Simulation summary

formula	space group	system	theory	result	lab value
LiLu2CuSe4	P21/m, monoclinic	-	r2SCAN+D4	theoretical density 6.74 g/cm^3; energy above the lowest-energy combination of other phases 44 meV/atom	-
Au5CuSn6	P-3m1, trigonal	-	SevenNet-0 (machine-learned potential)	polycrystalline shear modulus in the Voigt-Reuss-Hill approximation 9.63 GPa; Hill Young's modulus EH 27.62 GPa; elastic stiffness coefficient c11 77.83 GPa; elastic stiffness coefficient c12 66.31 GPa; elastic stiffness coefficient c13 61.64 GPa; elastic stiffness coefficient c33 92.32 GPa	-
CsCuVF6	C2/c	-	r2SCAN+U	volume 15.6 A^3/atom	-
Cu	Fm-3m, cubic	-	LDA (VWN)	DOS near EF (about ±0.2 eV) 0.295 states/eV per atom; ⟨vF⟩ 11.02 10⁵ m/s	-
TiPdSi	Pnma	-	r²SCAN	theoretical density 6.87 g/cm^3; energy above the lowest-energy combination of other phases -92 meV/atom; atomization energy per atom 5.35 eV/atom; DOS at EF 0.13 per eV per atom	-
Be	P63/mmc, hexagonal	-	r2SCAN+rVV10	theoretical density 1.90 g/cm^3; energy above the lowest-energy combination of other phases 30 meV/atom; atomization energy per atom 3.86 eV/atom; DOS at EF 0.05 per eV per atom	Be (hcp, P63/mmc): density 1.82 g/cm³ (298 K), cohesive energy 3.32 eV per atom
ordered Ba0.2Sr0.8O	I4/mmm, tetragonal	-	r2SCAN+rVV10 with independent particles and HSE06's gap, at 589 nm	optical birefringence at λ = 589 nm (provided ħω is below the direct bandgap) 0.002; refractive index at 589 nm (for photon energies below the direct gap) 1.89	-
MoSTe	Cm, monoclinic	two-dimensional (2D) nanosheet, 2-layer-thick film	MACE-MPA-0+D3(BJ) (machine-learned potential)	cleavage energy Ecl 0.53 J/m^2	-
vacancy-ordered double perovskite K2PdCl6	-	-	HSEsol	computed minimum vertical gap between the valence and conduction bands 2.37 eV; theoretical density 2.90 g/cm^3; energy above the lowest-energy combination of other phases -60 meV/atom	-
wolframite-type ScNbO4	P2/c, monoclinic	-	the Bethe-Salpeter equation (on r2SCAN's bands)	lowest singlet exciton binding energy from the Bethe–Salpeter equation 0.811 eV; energy of the first bright exciton relative to the lowest singlet exciton 96 meV; total oscillator strength density of the lowest-lying bright exciton 0.38 per nm³; oscillator strength f of the lowest-energy bright exciton, maximized over light polarization 1.2 per nm³; singlet–triplet energy gap ΔEST 93.7 meV	-
FeMoO4	P-1, triclinic	-	r2SCAN+U	current spin polarization along the optimal direction 0.0 %; largest altermagnetic splitting between spin-up and spin-down bands 0.00 eV; average altermagnetic (AM) splitting of opposite-spin bands 0.000 eV; E(lowest non-altermagnetic order) − E(lowest altermagnetic order) 0.0 meV per magnetic atom	-
NO	Cmcm, orthorhombic	-	r2SCAN+D4	net magnetization 0.00 μ_B/atom	-